Simulation summary

La<sub>2</sub>Ag<sub>2</sub>ZnHgGa<sub>4</sub> (space group C222) / rVV10+U / unit cell volume 437.9 Å³ / number of atoms in the cell 20
BaCoO2 (space group P3121) / r²SCAN+U / unit-cell volume 202.0 Å³ / number of atoms in the cell 12
Ba<sub>2</sub>Sb (space group I4/mmm) / PET-MAD-S 1.6 (machine-learned potential) / unit cell volume 513.7 Å³ / number of atoms in the cell 12
Ba<sub>2</sub>TiSnO<sub>6</sub> (space group Amm2) / r2SCAN / conventional cell volume 272.4 Å³ / number of formula units Z 2 / volume per atom 13.62 Å³
Li4Si (space group R-3m) / PBE / unit cell volume (hexagonal axes, 15 atoms) 226.2 Å³
σ-Ta<sub>2</sub>Al / vdW-DF3-opt2 / unit cell volume 506.1 Å³ / number of atoms in the cell 30
NaLi<sub>3</sub>Cl<sub>3</sub>Br (space group Pm-3m) / PBEsol / cell volume V 150.3 Å³ / number of formula units Z 1
FeCo<sub>4</sub>Al (space group C2/m) / r2SCAN / unit-cell volume 137.0 Å³ / number of atoms in the cell 12
Sc<sub>3</sub>Bi<sub>2</sub> (space group R-3m) / OFR2 / unit cell volume (hexagonal axes) 792.7 Å³ / number of atoms in the cell 30 / volume per atom 26.42 Å³
CuAu-ordered Ga<sub>2</sub>PAs / PET-MAD-S 1.6+D3(BJ) (machine-learned potential) / volume of the unit cell 84.63 Å³ / number of atoms in the cell 4 / volume per atom 21.16 Å³
Ag<sub>2</sub>BeSiO<sub>4</sub> (space group Pca2<sub>1</sub>) / r2SCAN / unit cell volume 710.4 Å³ / number of formula units Z 8
WTiSi<sub>2</sub> (space group Imm2) / HSE06 / unit cell volume (8 atoms) 116.0 Å³ / volume per atom 14.50 Å³
LiRuAl2 (space group Fm-3m) / r2SCAN / cell volume (16 atoms) 214.7 Å³
Ni<sub>5</sub>BeGa<sub>2</sub>B<sub>2</sub> (space group P4/mbm) / r2SCAN / unit-cell volume (Z = 2) 196.4 Å³
Na<sub>2</sub>TeO<sub>4</sub> (space group Pbcn) / revTPSS / volume of the conventional unit cell (28 atoms) 373.5 Å³
AlBAs<sub>2</sub> (space group P-3m1) / PBE+D3(BJ) / cell volume V (Z = 2) 140.4 Å³ / volume per atom 17.55 Å³
LuIn<sub>3</sub> (space group Pm-3m) / PBE / volume of the unit cell (4 atoms) 97.66 Å³
RaLaCuTe<sub>3</sub> (space group Cmcm) / r²SCAN+rVV10 / unit-cell volume 819.4 Å³ / number of formula units Z 4
K<sub>2</sub>Ni<sub>3</sub>S<sub>4</sub> (space group Fddd) / r2SCAN / unit cell volume (72 atoms) 1500 Å³
SiGe<sub>5</sub>O<sub>12</sub> (space group Cm) / MACE-MPA-0 (machine-learned potential) / unit cell volume (36 atoms) 547.1 Å³
Sm<sub>6</sub>Ge<sub>2</sub>RuS<sub>14</sub> (space group P3) / r2SCAN / volume of the conventional unit cell 500.5 Å³ / number of formula units Z 1 / volume per atom 21.76 Å³
GdAgOS (space group P4/nmm) / HSE06 / unit cell volume (Z = 2) 140.2 Å³ / volume per atom 17.53 Å³
ZrZn3 (space group Pm-3m) / PBEsol / volume of the unit cell 64.16 Å³ / number of atoms in the cell 4 / volume per atom 16.04 Å³
Ti<sub>3</sub>Co<sub>3</sub>Si<sub>2</sub>Ge (space group P-6) / PBE / conventional cell volume 119.0 Å³ / number of formula units Z 1